Compound; Space group; Method; Result
Sc₃As₂Bi; P3̄m1, No. 164; HSE06; "conventional cell volume (6 atoms) 134.3 Å³; volume per atom 22.38 Å³"
16H polytype of CdI₂; P6₃mc, No. 186; r2SCAN+D3(BJ); "conventional cell volume 869.0 Å³; number of formula units Z 8; volume per atom 36.21 Å³"
ScGaN₂; Pna2₁, No. 33; PET-OMAD-S (machine-learned potential); "conventional cell volume 202.2 Å³; number of formula units Z 4"
Ru5GeSi4; P4/mmm; PBEsol; conventional cell volume (10 atoms) 125.5 Å³
C₁₇H₁₂FN₃OS₂; P1̄, No. 2; r2SCAN+rVV10; "conventional cell volume 727.2 Å³; number of atoms in the cell 72; volume per atom 10.10 Å³"
Ca2Si2Se3Te3; Cm; PBEsol; "conventional cell volume 530.2 Å³; number of formula units Z 2; volume per atom 26.51 Å³"
CuFeNbO₆; P1̄, No. 2; r2SCAN+U; "conventional cell volume 486.4 Å³; number of atoms in the cell 36; volume per atom 13.51 Å³"
Zr2C; P-3m1; rev-vdW-DF2; "conventional cell volume (3 atoms) 51.39 Å³; volume per atom 17.13 Å³"
CoPd; P3m1, No. 156; MACE-MPA-0 (machine-learned potential); "conventional cell volume (Z = 4) 107.3 Å³; volume per atom 13.41 Å³"
Zr₅Te₄; I4/m, No. 87; r2SCAN; conventional cell volume (Z = 2) 457.9 Å³
Pt₂Zn₂Ga; P3̄m1, No. 164; PBEsol; conventional cell volume (5 atoms) 79.90 Å³
V2GaO4; Fd-3m; PET-MAD-S 1.6 (machine-learned potential); "conventional cell volume 562.7 Å³; number of formula units Z 8"
Sr₂BiSb₂; Immm, No. 71; PBEsol; conventional cell volume (Z = 2) 324.1 Å³
ThGeS; I4/mmm, No. 139; r2SCAN+rVV10; conventional cell volume (Z = 4) 267.2 Å³
Zr2S2SeTe; P3m1; rev-vdW-DF2; "conventional cell volume 151.9 Å³; number of formula units Z 1"
Fe4Pd3Ni; I4/mmm; SevenNet-l3i5 (machine-learned potential); "conventional cell volume (Z = 2) 214.0 Å³; volume per atom 13.38 Å³"